We ran HSE06+D3 on H<sub>7</sub>Mg<sub>2</sub>Sm (P4<sub>1</sub>2<sub>1</sub>2, no. 92) (remark: 4f levels left out) and found that its calculated direct gap E<sub>g</sub>^dir is 3.58 eV.
We ran r2SCAN with independent particles and HSE06's gap, at long wavelengths on silicon(IV) oxide (C2/m, no. 12) (gap: HSE06, wavelength: 589, thickness: 500) and found that its static refractive index in the independent-particle approximation is 1.55 and its Δn(ω→0) in the IPA is 0.076. In the lab, SiO2 (amorphous) shows a refractive index of 1.45 (infrared). In the lab, SiO2 (phase not stated) shows a size of the birefringence of 0.009.
When BeCu<sub>2</sub>S<sub>4</sub>Si (I-42m, no. 121) is calculated with DFT (r2SCAN), the shear modulus μ is 45 GPa and the Young's modulus E is 117 GPa.
When tetragonal Si<sub>3</sub>Ge(112) [diamond structure (110)] with a cubic CoAl<sub>2</sub>O<sub>4</sub>(110) overlayer is calculated with r2SCAN+rVV10, the W<sub>sep</sub> is 1.71 J/m2, the shortest interatomic distance across the interface is 1.73 angstrom and the interface dipole potential is -0.423 eV.
When CuLa<sub>5</sub>Zn<sub>4</sub> (P4/mmm, no. 123) is calculated with DFT (r2SCAN), the B<sub>0</sub> is 51 GPa.
When Ga<sub>3</sub>Pr<sub>5</sub> (P4/ncc, no. 130) is calculated with DFT (r2SCAN) (remark: 4f moments left out), the volume scaling exponent of the magnetic moment is 0.63.
When LaCu6P2 (P4/mmm) is calculated with DFT (r2SCAN), the B<sub>0</sub> is 114 GPa.
When AlPt<sub>5</sub> (Cmmm, no. 65) is calculated with DFT (r2SCAN), the minimum platinum–aluminum bond distance d<sub>min</sub> is 2.69 angstrom and the first-neighbor distance r(Pt–Pt) is 2.70 angstrom.